We ran r²SCAN+rVV10 on rhombohedral Br6HgThTl2 [R3] and found that its energy above hull is 109 meV/atom, its cohesive energy is 3.35 eV/atom, its density is 5.35 g/cm³ and its formation energy with spin-orbit coupling is -1.239 eV/atom.

When triclinic C17H18N4S [P-1] is calculated with r²SCAN+rVV10, the energy above hull is 217 meV/atom, the cohesive energy is 4.88 eV/atom and the density is 1.35 g/cm³.